Computed values

We ran MACE-MPA-0 (machine-learned potential) on BeMg₃S₄ in I4̄2m, tetragonal and found that its unit cell volume (16 atoms) is 330.8 Å³ and its volume per atom is 20.67 Å³. We ran PBEsol on Sr₂LaNbO₆ in P4/mmm, tetragonal and found that its volume of the conventional unit cell (10 atoms) is 158.2 Å³. When LaCoN in P4₂/mmc, tetragonal is calculated with r2SCAN, the unit cell volume is 99.78 Å³ and the number of atoms in the cell is 6. When CdZrF₆ in Fm3̄m, cubic is calculated with PBE, the unit-cell volume is 625.9 Å³ and the number of formula units Z is 4.